Simulation summary

Pd₆SnBi₂ [I4mm, #107] | r²SCAN | DOS at the Fermi level (SOC included): 0.36 per eV per atom
BaCaAu2 [Amm2] | r²SCAN | DOS at the Fermi level (SOC included): 0.66 per eV per atom
LaIrGa5 [P4/mmm] | r²SCAN | DOS at the Fermi level (SOC included): 0.29 per eV per atom
AgPbBr₄ [P2₁/c, #14] | r2SCAN+rVV10 | DOS at the Fermi level (SOC included): 0.72 per eV per atom